First-principles data

According to r²SCAN+U, AgNiAuO4 (No. 74) has an Ag 4d electron count per atom (filled states) of 9.7, an occupied Ag 4d band center relative to the Fermi level of -2.46 eV, a Ni 3d electron count per atom (filled states) of 8.2, an occupied Ni 3d band center relative to the Fermi level of -3.20 eV, an Au 5d electron count per atom (filled states) of 8.4 and an occupied Au 5d band center relative to the Fermi level of -5.99 eV.

At the r2SCAN level, Y2RuIrAl (No. 44) shows a volume per atom of 20.1 A^3/atom.

At the M06-2X level, Cd5HgSe4Te2 (No. 156) shows a calculated smallest valence-to-conduction band gap at the same k-point of 2.974 eV.

At the r2SCAN level, the (201) face of Cs4Sb2IBrCl10 (No. 99) (remark: may be polar) shows a surface energy γ of 0.11 J/m2.

According to r2SCAN, Nb2CoPt5 (Amm2) has a plasma frequency ωp of 2.21 eV, a root-mean-square Fermi velocity of 2.71 ×10⁵ m/s, an interconnect figure of merit ρλ of 30.6 ×10⁻¹⁶ Ω m², a lowest free-carrier plasma energy of 1.82 eV, a maximum plasma energy ħω_p of 2.68 eV and a product of bulk resistivity and mean free path (ρ0λ) along the optimal axis of 21.4 ×10⁻¹⁶ Ω m².

According to r²SCAN+rVV10, Ba2Pd2Bi3 (No. 63) has a CIELAB lightness L* of 73, a color coordinate a* of 0.00, a CIE 1976 b* coordinate of 6 and a C* of 6.

At the HSE06 + SOC level, positive charge carriers (holes) in α-titanium nitride bromide shows a S (300 K, doping 1e+18 cm⁻³) of 476 μV/K, a S (300 K, doping 1e+19 cm⁻³) of 278 μV/K, a S (300 K, doping 1e+20 cm⁻³) of 91 μV/K and a S (300 K, doping 1e+21 cm⁻³) of 26 μV/K.

At the r2SCAN level, KSbO3-type La3Ir3O11 shows a d ln M/d ln V of 1.84 and a bulk modulus B of 162 GPa.

According to HSE06, CuPN2 (I-42d) has a calculated band-gap energy of 3.29 eV.

According to LDA, a sheet of NbSnTe4 has an E_vac − EF of 5.31 eV.

At the r2SCAN level, the (100) surface of Aurivillius-phase SrBi2Ta2O9 (Cmc21) (ending in half a plane of O over Bi) shows a calculated forbidden gap width at the crystal surface of 2.67 eV.

According to r²SCAN+rVV10, Ca3PdSn3Bi2 (No. 189) has a Bi quadrupolar coupling constant CQ (absolute value) of 700 MHz and a highest nuclear quadrupole resonance frequency of bismuth of 117 MHz.